DFT results

- nickel molybdate in #14: r²SCAN+U E above hull 30 meV/atom, mass per unit volume 4.76 g cm⁻³
- Br4Cs2I2Nb in #139: r²SCAN+rVV10 E above hull 4 meV/atom, cohesion energy 3.35 eV/atom, mass per unit volume 4.64 g cm⁻³, ΔEf with SOC -1.441 eV/atom
- B3F12Nd in #176: r²SCAN (remark: 4f levels left out) E above hull 0.0 meV/atom, mass per unit volume 3.30 g cm⁻³
- ordered RbSe0.5S1.5 in #15: r²SCAN+rVV10 E above hull 54 meV/atom, cohesion energy 3.05 eV/atom, mass per unit volume 3.41 g cm⁻³
- CaO8P2U in #62: r²SCAN+U E above hull 0.0 meV/atom, mass per unit volume 5.19 g cm⁻³
- yavapaiite-type BaGe(PO4)2 in C2/m: r²SCAN E above hull 0.0 meV/atom, cohesion energy 5.51 eV/atom, mass per unit volume 4.24 g cm⁻³
- Ba5O2Sb2 in #123: r²SCAN+rVV10 E above hull 42 meV/atom, cohesion energy 4.49 eV/atom, mass per unit volume 5.36 g cm⁻³, ΔEf with SOC -1.999 eV/atom
- CaCl8Na2Os in #10: r²SCAN+rVV10 E above hull 62 meV/atom, cohesion energy 3.61 eV/atom, mass per unit volume 3.11 g cm⁻³, ΔEf with SOC -1.650 eV/atom
- C16H21NOTi in #2: r²SCAN+rVV10 E above hull 235 meV/atom, cohesion energy 4.74 eV/atom, mass per unit volume 1.39 g cm⁻³
- Br2ClV in #63: r²SCAN+U+rVV10 E above hull 39 meV/atom, mass per unit volume 3.80 g cm⁻³
- Cs2NpBr2Cl4 in I4/mmm: r²SCAN+U E above hull 4 meV/atom, mass per unit volume 4.14 g cm⁻³
- RbCdRhCl6 in P312: r²SCAN+rVV10 E above hull 37 meV/atom, cohesion energy 3.16 eV/atom, mass per unit volume 3.28 g cm⁻³